{"compound": "K2O", "system": "sheet, on the lattice of Tl2O", "method": "DFT-r2SCAN", "remark": "without LO-TO splitting", "highest-frequency Γ mode without LO–TO splitting [1/cm]": 424}
{"compound": "Np2O(PO4)2", "space_group": "Cmce", "method": "DFT-r2SCAN", "b-axis hole mass mh,b [m_0]": 3.3, "m*h,a [m_0]": 24}
{"compound": "Ru2B3 on ZnTe(110)", "method": "r²SCAN with HSE06 band edges", "remark": "this method failed its lab check", "electron barrier height [eV]": 0.77, "hole barrier height [eV]": 1.18}
{"compound": "Ba3NCl3", "space_group": "No. 12", "method": "r²SCAN+rVV10", "shortest Ba–N distance [Å]": 2.36, "shortest Ba–Cl distance [Å]": 3.07}
{"compound": "CdO", "space_group": "Pm-3m", "method": "HSE06 + spin-orbit coupling", "Seebeck coefficient at zero doping and T = 300 K [uV/K]": 1, "Seebeck coefficient at zero doping and T = 600 K [uV/K]": -9, "Seebeck coefficient at zero doping and T = 900 K [uV/K]": -16}
{"compound": "Zr3ZnAl3", "space_group": "No. 12", "method": "DFT-r2SCAN", "remark": "metallic, and in good metals electrons carry most of the heat", "bulk/shear modulus ratio": 1.81, "longitudinal wave speed cL [km s⁻¹]": 6.07, "shear wave velocity [km s⁻¹]": 3.43, "mean sound velocity vm [km s⁻¹]": 3.81, "Debye temperature (ΘD) [K]": 427, "theoretical minimum κL [W/(m·K)]": 1.0}
{"compound": "Ta2VS2Se4", "space_group": "No. 156", "method": "r²SCAN+rVV10", "remark": "doubtful: the cells may be in different spin or electronic states, so their differences needn't come from the stated change", "volume per atom [Å³/atom]": 21.5}
{"compound": "CaUO2(SeO3)2", "space_group": "P-1", "method": "r²SCAN shifted to the HSE06 gap", "principal index of refraction at λ = 589 nm with vibration direction 22° from c": 1.86, "n(589 nm) at 22° from the a axis": 1.91, "real part of the refractive index at 589 nm with the electric field 18° off the b axis": 1.95}
{"compound": "B4 MgSe", "method": "r²SCAN+rVV10", "volume per atom [Å³/atom]": 26.0}
{"compound": "ZnInNO", "space_group": "No. 26", "method": "DFT-r2SCAN", "density [g cm⁻³]": 6.285, "avg. NN distance rNN [Å]": 2.037, "lattice parameter a [Å]": 3.486, "lattice constant b [Å]": 5.808, "c-axis lattice parameter [Å]": 5.486, "avg. NN distance at the In site (4 neighbors) [Å]": 2.120}
{"compound": "AuInTe2", "space_group": "P1", "method": "DFT (LDA)", "remark": "doubtful: it includes the strain energy of another functional's geometry", "formation enthalpy [eV atom⁻¹]": -0.10}
{"compound": "IrRuCu2Al4", "space_group": "Cmm2", "method": "DFT-r2SCAN", "DOS within ~0.2 eV of EF [states/eV per atom]": 0.319}